Formula & Symmetry & Theory & Result \\
\hline
Mg2AlTaN4 & Pmn21 & r²SCAN & modulus of rigidity 72.1 GPa; elastic modulus 187 GPa; Poisson's ratio ν 0.29; crystallographic density D_x 5.26 g/cm^3; inverse volume compressibility 148 GPa; universal anisotropic index 0.27 \\
Pd4Zn & R-3m & r²SCAN & modulus of rigidity 57.6 GPa; elastic modulus 155 GPa; Poisson's ratio ν 0.35; crystallographic density D_x 11.1 g/cm^3; inverse volume compressibility 171 GPa; universal anisotropic index 1.2 \\
NiV9O15 & P-1 & r²SCAN & modulus of rigidity 77 GPa; elastic modulus 208 GPa \\
Sc4Mn4Si7 & I4/mmm & r²SCAN & modulus of rigidity 87 GPa \\
VFeSi & Pnma & r²SCAN & modulus of rigidity 88.1 GPa; elastic modulus 226 GPa; Poisson's ratio ν 0.28; crystallographic density D_x 6.03 g/cm^3; inverse volume compressibility 171 GPa; universal anisotropic index 1.9 \\
LaMgZn2Si2 & P-3m1 & r²SCAN & modulus of rigidity 37.5 GPa; elastic modulus 96.9 GPa; Poisson's ratio ν 0.29; crystallographic density D_x 5.07 g/cm^3; inverse volume compressibility 77.3 GPa; universal anisotropic index 1.3 \\
BaMn2Fe4O11 & Cc & r²SCAN+U & modulus of rigidity 83.7 GPa; elastic modulus 215 GPa; Poisson's ratio ν 0.29; crystallographic density D_x 5.47 g/cm^3; inverse volume compressibility 159 GPa; universal anisotropic index 0.40 \\
WMnB2 & Amm2 & r²SCAN & modulus of rigidity 200 GPa; elastic modulus 483 GPa; Poisson's ratio ν 0.21; crystallographic density D_x 11.3 g/cm^3; inverse volume compressibility 276 GPa; universal anisotropic index 0.06 \\
TaVO5 & P4/n & r²SCAN+U & modulus of rigidity 56 GPa; elastic modulus 125 GPa \\
Ca2Cu4Si3P & P4mm & r²SCAN & modulus of rigidity 65.4 GPa; elastic modulus 162 GPa; Poisson's ratio ν 0.23; crystallographic density D_x 4.72 g/cm^3; inverse volume compressibility 101 GPa; universal anisotropic index 0.15 \\
CeZrIn6 & P4/mmm & GGA-PBEsol & modulus of rigidity 36 GPa; elastic modulus 93 GPa \\
V4CrPt5 & P4/mmm & r²SCAN & modulus of rigidity 134 GPa; elastic modulus 333 GPa; Poisson's ratio ν 0.24; crystallographic density D_x 14.4 g/cm^3; inverse volume compressibility 217 GPa; universal anisotropic index 0.80 \\
Sc4NbRu5 & P4/mmm & r²SCAN & modulus of rigidity 74.8 GPa; elastic modulus 196 GPa; Poisson's ratio ν 0.31; crystallographic density D_x 7.98 g/cm^3; inverse volume compressibility 169 GPa; universal anisotropic index 0.47 \\
CrHfNbO6 & P42nm & r²SCAN+U & modulus of rigidity 107 GPa; elastic modulus 278 GPa; Poisson's ratio ν 0.29; crystallographic density D_x 6.77 g/cm^3; inverse volume compressibility 222 GPa; universal anisotropic index 1.6 \\
Mg4Zn3 & P6/mmm & r²SCAN & modulus of rigidity 30.4 GPa; elastic modulus 77.1 GPa; Poisson's ratio ν 0.27; crystallographic density D_x 3.80 g/cm^3; inverse volume compressibility 54.7 GPa; universal anisotropic index 0.51 \\
BiHg4S2Cl5 & P21 & r²SCAN+rVV10 & modulus of rigidity 9.0 GPa; elastic modulus 24.0 GPa; Poisson's ratio ν 0.34; crystallographic density D_x 6.18 g/cm^3; inverse volume compressibility 23.9 GPa; universal anisotropic index 0.16 \\